DFT results

1. Zr₀.₈₂Sc₀.₁₈O₁.₉₁ glass: r2SCAN+rVV10 (remark: a learned potential made the glass; this method failed its lab check; its conductivities tend to be low) Allen-Feldman thermal conductivity at 100 K 0.515 W m⁻¹ K⁻¹, Allen-Feldman thermal conductivity at 150 K 0.747 W m⁻¹ K⁻¹, Allen-Feldman thermal conductivity at 200 K 0.910 W m⁻¹ K⁻¹, Allen-Feldman thermal conductivity at 250 K 1.02 W m⁻¹ K⁻¹, Allen-Feldman thermal conductivity at 400 K 1.19 W m⁻¹ K⁻¹, Allen-Feldman thermal conductivity at 500 K 1.24 W m⁻¹ K⁻¹